Q: What does r²SCAN give for Sc₅GaAl₂ (I4/mcm)?
A: The ΔE_hull is 65 meV per atom, the cohesive energy is 4.18 eV/atom, the DOS at the Fermi level is 0.90 per eV per atom, the bare electronic specific heat coefficient γ is 16.96 mJ/(mol K²) and the calculated density is 3.44 g/cm³.

Task: estimate the PBEsol+DMFT at 600 K with a fixed double counting result for Ti₄MoCo (Cmmm).
Answer: DMFT magnetic-ion character of the band-edge states (lesser of the two edge values, 0 if there is no gap or a broad band defines it) 0.00 % and electronic heat capacity coefficient by DMFT 30.48 mJ/(mol K²)

Q: What does PBEsol+DMFT give for Co₃NiAl₂ (Cm) (-0.8% biaxial strain parallel to (100))?
A: The electronic heat capacity coefficient is 41.718 mJ/(mol K²).

Task: estimate the harmonic phonons in HSE06 (with PBEsol+U's Born charges) result for Ti₂Si₂O₇ (C2/m).
Answer: phonon entropy at 298 K calculated with the HSE06 hybrid functional 160 J/(mol K), heat capacity at 298 K in the harmonic approximation (HSE06) 180 J/(mol K), high-to-low edge ratio of the lowest-lying vibrational band gap with the HSE06 hybrid functional (1 for a gapless spectrum) 1.16, HSE06 hybrid-functional frequency of the top Gamma-point mode excluding the LO shift 1184 1/cm, HSE06 imaginary soft-mode frequency (most negative value, 0 if none) 0 1/cm and lowest HSE06 optical phonon frequency at Γ (negative if imaginary) 134 1/cm